PBEsol run on Fe1 Se1 Te1 in Pmn2₁, #31 finished: cell volume V = 108.7 Å³, number of atoms in the cell = 6
WC run on SrLa2SnO6 in R-3 finished: cell volume V (hexagonal axes) = 471.1 Å³, number of formula units Z = 3, volume per atom = 15.70 Å³
BLYP run on Au1 Pt1 in R-3m, #166 finished: cell volume V (hexagonal axes, Z = 3) = 107.1 Å³
r²SCAN+rVV10 run on Ag1 Al3 Na2 P6 S18 in C2, #5 finished: cell volume V (60 atoms) = 1233 Å³
r2SCAN run on Pt6InGa in P4/mmm finished: cell volume V = 124.5 Å³, number of atoms in the cell = 8, volume per atom = 15.56 Å³
r2SCAN run on Ga1 Ge2 Mn6 Nb3 in Immm, #71 finished: cell volume V = 355.4 Å³, number of formula units Z = 2
LDA run on Ga2 S2 Te2 Zn1 in P1, #1 finished: cell volume V (Z = 1) = 170.4 Å³
r²SCAN+rVV10 run on BaCd2Sb2 in P-3m1 finished: cell volume V = 160.6 Å³, number of atoms in the cell = 5, volume per atom = 32.12 Å³
r2SCAN run on delta-aluminum oxyhydroxide in Pmn2₁, #31 finished: cell volume V (8 atoms) = 56.48 Å³, volume per atom = 7.060 Å³
PBEsol run on Ga1 Ir1 Nb1 in P-62m, #189 finished: cell volume V = 137.0 Å³, number of formula units Z = 3, volume per atom = 15.22 Å³
PBEsol run on Al3 Cu2 in P-3m1, #164 finished: cell volume V = 72.48 Å³, number of formula units Z = 1
r2SCAN run on Al2 Lu5 O2 Y1 in I4/mmm, #139 finished: cell volume V (Z = 2) = 389.7 Å³
rVV10 run on C₁₈H₁₂N₂Se₂ in C2, #5 finished: cell volume V = 745.7 Å³, number of atoms in the cell = 68, volume per atom = 10.97 Å³
PBEsol run on iron palladium in R-3m, #166 finished: cell volume V (hexagonal axes) = 79.52 Å³, number of formula units Z = 3
PBEsol run on Ru3 Ta2 in I4/mmm, #139 finished: cell volume V = 153.6 Å³, number of atoms in the cell = 10, volume per atom = 15.36 Å³
HISS run on Cd8 Se1 Te7 in Pmm2, #25 finished: cell volume V = 542.8 Å³, number of atoms in the cell = 16